First-principles data

According to DFT-r2SCAN, La3Pd8Cu in R3m has a plasma frequency ωp of 1.97 eV, a root-mean-square Fermi velocity of 2.77 ×10⁵ m/s, a bulk resistivity × electron mean free path of 39.1 ×10⁻¹⁶ Ω m², an ωp,min of 1.67 eV, a maximum plasma frequency of 2.10 eV and a resistivity scaling figure of merit ρλ for the best axis of 34.9 ×10⁻¹⁶ Ω m². At the DFT-r2SCAN level, Mn4Ni2GeSi in P-4m2 shows a plasma frequency ωp of 2.89 eV, a root-mean-square Fermi velocity of 3.02 ×10⁵ m/s, a bulk resistivity × electron mean free path of 20.0 ×10⁻¹⁶ Ω m², an ωp,min of 2.73 eV, a maximum plasma frequency of 2.97 eV and a resistivity scaling figure of merit ρλ for the best axis of 18.9 ×10⁻¹⁶ Ω m². According to r2SCAN+U, BiCoPdO6 in P-31c has a plasma frequency ωp of 0.64 eV, a root-mean-square Fermi velocity of 1.51 ×10⁵ m/s, a bulk resistivity × electron mean free path of 255 ×10⁻¹⁶ Ω m², an ωp,min of 0.56 eV, a maximum plasma frequency of 0.78 eV and a resistivity scaling figure of merit ρλ for the best axis of 200 ×10⁻¹⁶ Ω m². At the DFT-r2SCAN level, the lanthanum rhodium bismuth antimonide La2Rh4Bi3Sb in P-4m2 shows a plasma frequency ωp of 3.46 eV, a root-mean-square Fermi velocity of 4.40 ×10⁵ m/s, a bulk resistivity × electron mean free path of 19.2 ×10⁻¹⁶ Ω m², an ωp,min of 2.43 eV, a maximum plasma frequency of 3.88 eV and a resistivity scaling figure of merit ρλ for the best axis of 15.8 ×10⁻¹⁶ Ω m². At the DFT-r2SCAN level, the La-Pd-Zn compound La3Pd4Zn4 in C2/m shows a plasma frequency ωp of 3.81 eV, a root-mean-square Fermi velocity of 4.44 ×10⁵ m/s, a bulk resistivity × electron mean free path of 16.0 ×10⁻¹⁶ Ω m², an ωp,min of 3.22 eV, a maximum plasma frequency of 4.35 eV and a resistivity scaling figure of merit ρλ for the best axis of 12.6 ×10⁻¹⁶ Ω m². According to DFT-r2SCAN, the Mg-Ag-Ga compound Mg2Ag3Ga4 in C2/m has a plasma frequency ωp of 6.57 eV, a root-mean-square Fermi velocity of 10.4 ×10⁵ m/s, a bulk resistivity × electron mean free path of 12.6 ×10⁻¹⁶ Ω m², an ωp,min of 5.70 eV, a maximum plasma frequency of 7.45 eV and a resistivity scaling figure of merit ρλ for the best axis of 10.4 ×10⁻¹⁶ Ω m². According to DFT-r2SCAN, the Mo-Pd-Pt compound MoPd4Pt4 in I4/mmm has a plasma frequency ωp of 4.71 eV, a root-mean-square Fermi velocity of 4.11 ×10⁵ m/s, a bulk resistivity × electron mean free path of 10.1 ×10⁻¹⁶ Ω m², an ωp,min of 4.48 eV, a maximum plasma frequency of 5.15 eV and a resistivity scaling figure of merit ρλ for the best axis of 8.22 ×10⁻¹⁶ Ω m². According to DFT-r2SCAN, the Y-Ir-Ga compound Y2Ir5Ga4 in Fmmm has a plasma frequency ωp of 3.43 eV, a root-mean-square Fermi velocity of 4.06 ×10⁵ m/s, a bulk resistivity × electron mean free path of 19.4 ×10⁻¹⁶ Ω m², an ωp,min of 1.74 eV, a maximum plasma frequency of 4.97 eV and a resistivity scaling figure of merit ρλ for the best axis of 10.7 ×10⁻¹⁶ Ω m². According to DFT-r2SCAN, the yttrium iridium tin silicide Y3Ir9Sn3Si2 in P-62m has a plasma frequency ωp of 3.14 eV, a root-mean-square Fermi velocity of 4.81 ×10⁵ m/s, a bulk resistivity × electron mean free path of 26.3 ×10⁻¹⁶ Ω m², an ωp,min of 1.95 eV, a maximum plasma frequency of 4.68 eV and a resistivity scaling figure of merit ρλ for the best axis of 13.4 ×10⁻¹⁶ Ω m². At the DFT-r2SCAN level, the Pt-Zn-Ga compound PtZnGa2 in Cmcm shows a plasma frequency ωp of 5.30 eV, a root-mean-square Fermi velocity of 8.02 ×10⁵ m/s, a bulk resistivity × electron mean free path of 15.0 ×10⁻¹⁶ Ω m², an ωp,min of 4.48 eV, a maximum plasma frequency of 5.75 eV and a resistivity scaling figure of merit ρλ for the best axis of 13.5 ×10⁻¹⁶ Ω m². According to r2SCAN+rVV10, the barium tin oxide Ba6SnO2 in C2/m has a plasma frequency ωp of 1.05 eV, a root-mean-square Fermi velocity of 2.11 ×10⁵ m/s, a bulk resistivity × electron mean free path of 104 ×10⁻¹⁶ Ω m², an ωp,min of 0.85 eV, a maximum plasma frequency of 1.24 eV and a resistivity scaling figure of merit ρλ for the best axis of 76.7 ×10⁻¹⁶ Ω m². At the DFT-r2SCAN level, the Y-Mg-Rh-Zn compound Y3Mg3Rh2Zn in P-62m shows a plasma frequency ωp of 3.46 eV, a root-mean-square Fermi velocity of 3.92 ×10⁵ m/s, a bulk resistivity × electron mean free path of 19.3 ×10⁻¹⁶ Ω m², an ωp,min of 2.72 eV, a maximum plasma frequency of 4.59 eV and a resistivity scaling figure of merit ρλ for the best axis of 11.3 ×10⁻¹⁶ Ω m². At the DFT-r2SCAN level, the Au-Zn-Ga compound Au6Zn6Ga in P6/mmm shows a plasma frequency ωp of 6.21 eV, a root-mean-square Fermi velocity of 9.69 ×10⁵ m/s, a bulk resistivity × electron mean free path of 14.0 ×10⁻¹⁶ Ω m², an ωp,min of 6.20 eV, a maximum plasma frequency of 6.22 eV and a resistivity scaling figure of merit ρλ for the best axis of 13.5 ×10⁻¹⁶ Ω m². At the r2SCAN+rVV10 level, the Sn-Bi compound SnBi3 in Pmm2 shows a plasma frequency ωp of 6.19 eV, a root-mean-square Fermi velocity of 10.8 ×10⁵ m/s, a bulk resistivity × electron mean free path of 15.3 ×10⁻¹⁶ Ω m², an ωp,min of 4.28 eV, a maximum plasma frequency of 8.38 eV and a resistivity scaling figure of merit ρλ for the best axis of 9.68 ×10⁻¹⁶ Ω m². At the r2SCAN+rVV10 level, the barium palladium indium antimonide BaPd2InSb in P4/nmm shows a plasma frequency ωp of 4.00 eV, a root-mean-square Fermi velocity of 6.65 ×10⁵ m/s, a bulk resistivity × electron mean free path of 21.4 ×10⁻¹⁶ Ω m², an ωp,min of 1.72 eV, a maximum plasma frequency of 4.75 eV and a resistivity scaling figure of merit ρλ for the best axis of 15.3 ×10⁻¹⁶ Ω m². At the DFT-r2SCAN level, the zirconium palladium antimonide Zr2PdSb3 in P-4m2 shows a plasma frequency ωp of 3.81 eV, a root-mean-square Fermi velocity of 5.26 ×10⁵ m/s, a bulk resistivity × electron mean free path of 20.4 ×10⁻¹⁶ Ω m², an ωp,min of 1.50 eV, a maximum plasma frequency of 4.54 eV and a resistivity scaling figure of merit ρλ for the best axis of 14.9 ×10⁻¹⁶ Ω m². At the DFT-r2SCAN level, the Mn-Zn-Ga compound Mn2ZnGa2 in C2/m shows a plasma frequency ωp of 4.26 eV, a root-mean-square Fermi velocity of 5.07 ×10⁵ m/s, a bulk resistivity × electron mean free path of 14.8 ×10⁻¹⁶ Ω m², an ωp,min of 2.56 eV, a maximum plasma frequency of 5.17 eV and a resistivity scaling figure of merit ρλ for the best axis of 10.3 ×10⁻¹⁶ Ω m². At the DFT-r2SCAN level, the La-Mg-Ga compound La2MgGa3 in Fmmm shows a plasma frequency ωp of 2.56 eV, a root-mean-square Fermi velocity of 3.17 ×10⁵ m/s, a bulk resistivity × electron mean free path of 26.6 ×10⁻¹⁶ Ω m², an ωp,min of 2.40 eV, a maximum plasma frequency of 2.82 eV and a resistivity scaling figure of merit ρλ for the best axis of 23.6 ×10⁻¹⁶ Ω m². At the DFT-r2SCAN level, the strontium magnesium gold germanide SrMg2Au2Ge2 in R-3m shows a plasma frequency ωp of 4.80 eV, a root-mean-square Fermi velocity of 8.21 ×10⁵ m/s, a bulk resistivity × electron mean free path of 18.2 ×10⁻¹⁶ Ω m², an ωp,min of 3.48 eV, a maximum plasma frequency of 5.35 eV and a resistivity scaling figure of merit ρλ for the best axis of 14.8 ×10⁻¹⁶ Ω m². At the DFT-r2SCAN level, the Ba-Ca-Ag compound BaCaAg3 in Cmcm shows a plasma frequency ωp of 3.89 eV, a root-mean-square Fermi velocity of 5.93 ×10⁵ m/s, a bulk resistivity × electron mean free path of 20.6 ×10⁻¹⁶ Ω m², an ωp,min of 3.45 eV, a maximum plasma frequency of 4.42 eV and a resistivity scaling figure of merit ρλ for the best axis of 16.0 ×10⁻¹⁶ Ω m². At the DFT-r2SCAN level, the Ta-Mn-Ir compound Ta2Mn3Ir in R-3m shows a plasma frequency ωp of 1.69 eV, a root-mean-square Fermi velocity of 1.37 ×10⁵ m/s, a bulk resistivity × electron mean free path of 26.0 ×10⁻¹⁶ Ω m², an ωp,min of 1.65 eV, a maximum plasma frequency of 1.76 eV and a resistivity scaling figure of merit ρλ for the best axis of 24.2 ×10⁻¹⁶ Ω m². At the DFT-r2SCAN level, Ti2AsN in R3m shows a plasma frequency ωp of 2.37 eV, a root-mean-square Fermi velocity of 4.19 ×10⁵ m/s, a bulk resistivity × electron mean free path of 39.0 ×10⁻¹⁶ Ω m², an ωp,min of 2.14 eV, a maximum plasma frequency of 2.48 eV and a resistivity scaling figure of merit ρλ for the best axis of 36.7 ×10⁻¹⁶ Ω m². At the DFT-r2SCAN level, the Pt-Ti-Al compound Pt2TiAl in Pmmn shows a plasma frequency ωp of 3.69 eV, a root-mean-square Fermi velocity of 3.60 ×10⁵ m/s, a bulk resistivity × electron mean free path of 14.2 ×10⁻¹⁶ Ω m², an ωp,min of 2.83 eV, a maximum plasma frequency of 4.38 eV and a resistivity scaling figure of merit ρλ for the best axis of 10.7 ×10⁻¹⁶ Ω m². At the DFT-r2SCAN level, the potassium sodium silver fluoride K3Na2AgF9 in C2/m shows a plasma frequency ωp of 0.49 eV, a root-mean-square Fermi velocity of 0.55 ×10⁵ m/s, a bulk resistivity × electron mean free path of 123 ×10⁻¹⁶ Ω m², an ωp,min of 0.34 eV, a maximum plasma frequency of 0.59 eV and a resistivity scaling figure of merit ρλ for the best axis of 91.8 ×10⁻¹⁶ Ω m².